Simulation summary

formula & symmetry & method & result \\
\hline
LiIr$_{2}$Sn$_{2}$ & Pmmn & MACE-MPA-0 (machine-learned potential) & unit cell volume (10 atoms) 184.1 Å³ \\
GaN & P4$_{2}$/mnm & r2SCAN+rVV10 & unit cell volume (Z = 4) 95.07 Å³ \\
Ni2MoS5 & P3m1 & r2SCAN+rVV10 & volume of the conventional unit cell (64 atoms) 1048 Å³ \\
AgSbTe$_{2}$ & Fd-3m & r2SCAN & unit cell volume (64 atoms) 1820 Å³ \\
Ag$_{3}$Zn$_{2}$Ga$_{6}$ & R-3m & r2SCAN & cell volume (hexagonal axes) 554.1 Å³; number of formula units Z 3 \\
ordered CdS$_{0.5}$Se$_{0.25}$Te$_{0.25}$ & P3m1 & r2SCAN & volume of the conventional unit cell (8 atoms) 228.3 Å³ \\
Sc$_{6}$Co$_{2}$Te & Immm & r2SCAN & cell volume 738.7 Å³; number of atoms in the cell 36 \\
Cu3Ta7O19 & P63/m & r2SCAN+rVV10 & unit cell volume 674.0 Å³; number of atoms in the cell 58 \\
Cd$_{4}$SnS$_{5}$ & I4/mmm & LDA & unit cell volume (Z = 2) 398.2 Å³ \\
Sc$_{3}$NbAl$_{8}$ & R3m & r2SCAN & unit cell volume (hexagonal axes, 36 atoms) 623.2 Å³ \\
Rh$_{2}$NiGa$_{3}$ & P4/mmm & MACE-MPA-0 (machine-learned potential) & unit cell volume (6 atoms) 80.87 Å³ \\
NaV2O5 & Pmn21 & PBE+U & unit cell volume 214.7 Å³; number of formula units Z 2; volume per atom 13.42 Å³ \\
B2 PdCu & Pm-3m & EAM (force field) & cell volume V 27.31 Å³; number of formula units Z 1 \\
ordered Al$_{0.25}$In$_{0.5}$Ga$_{0.25}$Te$_{0.5}$Se$_{0.25}$S$_{0.25}$ & Cm & HSE06+D3(BJ) & unit cell volume 459.4 Å³; number of atoms in the cell 16 \\
BaMg2Ga2N4 & P4/m & r2SCAN & unit cell volume (18 atoms) 240.5 Å³; volume per atom 13.36 Å³ \\
double perovskite Cs$_{2}$NaTbCl$_{6}$ & - & r2SCANh & conventional cell volume (40 atoms) 1247 Å³; volume per atom 31.18 Å³ \\
In$_{4}$AlP$_{4}$Bi & Imm2 & GFN1-xTB (tight binding) & unit cell volume 554.6 Å³; number of formula units Z 2; volume per atom 27.73 Å³ \\
hcp Ga & P6$_{3}$/mmc & PBEsol & unit cell volume 35.78 Å³; number of atoms in the cell 2 \\
ZnWO$_{4}$ & I4$_{1}$/a & HSE06 & unit cell volume 280.5 Å³; number of atoms in the cell 24 \\
MgAg$_{2}$GeSe$_{4}$ & Fmm2 & HSE06 & unit cell volume (Z = 4) 833.4 Å³ \\
Pt$_{6}$Cu$_{8}$SnPb & P-1 & PBEsol & unit cell volume 225.6 Å³; number of atoms in the cell 16 \\
ordered BiTeI$_{0.5}$Cl$_{0.5}$ & P3m1 & HSE06+D3 & unit cell volume 436.2 Å³; number of atoms in the cell 12; volume per atom 36.35 Å³ \\
Al$_{3}$B$_{5}$N$_{8}$ & P3m1 & PBE+D3(BJ) & cell volume V (16 atoms) 161.2 Å³; volume per atom 10.08 Å³ \\
CSiO$_{4}$ & R-3m & PBE & conventional cell volume (hexagonal axes, 36 atoms) 489.1 Å³ \\
Ca$_{2}$O & R-3m & vdW-DF-cx & volume of the unit cell (hexagonal axes) 188.1 Å³; number of formula units Z 3; volume per atom 20.90 Å³ \\
PbSnBeSe$_{3}$ & I4mm & PET-OMAD-S (machine-learned potential) & volume of the conventional unit cell 285.7 Å³; number of atoms in the cell 12 \\
Ru$_{2}$PdNiGe$_{4}$ & Pm & r2SCAN & unit-cell volume (Z = 1) 118.3 Å³; volume per atom 14.79 Å³ \\
ordered Ta$_{0.5}$Nb$_{0.5}$Ru & P4/mmm & PBE & unit cell volume (4 atoms) 64.28 Å³ \\
CdIn2S4 & Fd-3m & LAK & volume of the conventional unit cell 1346 Å³; number of formula units Z 8 \\
ordered Cu$_{2}$ZrSe$_{1.5}$S$_{1.5}$ & Cm & r2SCAN & cell volume V (24 atoms) 483.9 Å³; volume per atom 20.16 Å³ \\
B2 RuAl & - & PBEsol & cell volume V 26.36 Å³; number of atoms in the cell 2; volume per atom 13.18 Å³ \\
NpPd$_{2}$Ge$_{2}$ & I4/mmm & LDA & unit cell volume 172.2 Å³; number of formula units Z 2 \\